First-principles data

r²SCAN run on rhombohedral Eu3Pt2 (space group #148) finished: volume of the unit cell (hexagonal axes, 45 atoms) = 1211 Å³
r²SCAN run on BONH2 (space group P21/c) finished: volume of the unit cell = 558.0 Å³, number of formula units Z = 12
PBEsol run on rhombohedral Co2Ga2SnGe (space group #160) finished: volume of the unit cell (hexagonal axes) = 281.7 Å³, number of formula units Z = 3
r²SCAN run on hexagonal LaCu2Ni3 (space group #191) finished: volume of the unit cell (6 atoms) = 86.70 Å³
r2SCAN+rVV10 run on orthorhombic Sr2InAlTe5 (space group #36) finished: volume of the unit cell = 1181 Å³, number of atoms in the cell = 36, volume per atom = 32.80 Å³
r²SCAN run on hexagonal niobium monoarsenide (NbAs) (space group #194) finished: volume of the unit cell = 70.21 Å³, number of formula units Z = 2
optB88-vdW run on PtPbPO6 (space group P312) finished: volume of the unit cell (Z = 1) = 113.2 Å³
r²SCAN run on rhombohedral Mg3NpO6 (space group #148) finished: volume of the unit cell (hexagonal axes, 60 atoms) = 714.0 Å³
optB88-vdW run on orthorhombic HfNbW2C4 (space group #65) finished: volume of the unit cell (16 atoms) = 178.2 Å³
r2SCANh run on monoclinic Li5AuO4 (space group #12) finished: volume of the unit cell (Z = 2) = 200.8 Å³, volume per atom = 10.04 Å³
PBEsol run on monoclinic SiGe2S6 (space group #5) finished: volume of the unit cell = 396.5 Å³, number of atoms in the cell = 18, volume per atom = 22.03 Å³
r2SCAN+rVV10 run on Sr2SbBr (space group R-3m) finished: volume of the unit cell (hexagonal axes, 12 atoms) = 433.2 Å³, volume per atom = 36.10 Å³
PBEsol run on monoclinic PbSn2ZnSe4 (space group #8) finished: volume of the unit cell (16 atoms) = 427.5 Å³
r²SCAN run on cubic Ba3AlO (space group #221) finished: volume of the unit cell (Z = 1) = 163.5 Å³
r2SCAN+rVV10 run on tetragonal La2CoSb3 (space group #99) finished: volume of the unit cell = 334.8 Å³, number of formula units Z = 2
HSE06 run on CdIn2SiO6 (space group R3) finished: volume of the unit cell (hexagonal axes, Z = 3) = 342.4 Å³, volume per atom = 11.41 Å³
PBEsol run on tetragonal CaCu2SiS4 (space group #121) finished: volume of the unit cell (16 atoms) = 306.3 Å³
r²SCAN run on rhombohedral LiCa6Ni3O12 (space group #155) finished: volume of the unit cell (hexagonal axes) = 733.3 Å³, number of formula units Z = 3, volume per atom = 11.11 Å³
PET-MAD-S 1.6 (machine-learned potential) run on hexagonal Ca3Ag3SbP2 (space group #174) finished: volume of the unit cell = 193.9 Å³, number of formula units Z = 1
PET-OMAD-S (machine-learned potential) run on Au4Ag2Sn3 (space group C2/m) finished: volume of the unit cell (Z = 2) = 352.6 Å³
r2SCAN+rVV10 run on Ba2MnSb2 (space group Ibam) finished: volume of the unit cell = 721.2 Å³, number of atoms in the cell = 20
MACE-MPA-0 (machine-learned potential) run on rhombohedral Mo3PtS4Te4 (space group #160) finished: volume of the unit cell (hexagonal axes, Z = 3) = 819.9 Å³, volume per atom = 22.77 Å³
GFN1-xTB (tight binding) run on monoclinic Ir2CoNi5Si8 (space group #6) (remark: doubtful: it relaxed to a cell whose proportions differ from the given one's by over 8%) finished: volume of the unit cell (Z = 1) = 224.7 Å³
r2SCAN+D4 run on As2Te2Se (space group R-3m) finished: volume of the unit cell (hexagonal axes, 15 atoms) = 402.4 Å³, volume per atom = 26.83 Å³
PBE run on La2NiGaSb4 (space group P-4m2) finished: volume of the unit cell (Z = 1) = 204.4 Å³
HSEsol run on CsIO2F2 (space group Pca21) finished: volume of the unit cell = 487.7 Å³, number of atoms in the cell = 24, volume per atom = 20.32 Å³
r²SCAN run on C15 ZrFe2 finished: volume of the unit cell (24 atoms) = 358.1 Å³
r²SCAN run on rhombohedral potassium silyl (KSiH3) (space group #160) finished: volume of the unit cell (hexagonal axes, Z = 3) = 276.6 Å³, volume per atom = 18.44 Å³
PET-OMat-S (machine-learned potential) run on KScSn2O6 (space group Pmm2) finished: volume of the unit cell = 140.4 Å³, number of formula units Z = 1
r2SCAN+rVV10 run on orthorhombic stannous sulfide (SnS) (space group #44) finished: volume of the unit cell (Z = 4) = 217.9 Å³, volume per atom = 27.24 Å³
rev-vdW-DF2 run on rhombohedral AlSCl (space group #160) finished: volume of the unit cell (hexagonal axes, Z = 3) = 208.0 Å³, volume per atom = 23.12 Å³
r²SCAN run on Ti2ZnN MAX phase finished: volume of the unit cell (8 atoms) = 104.4 Å³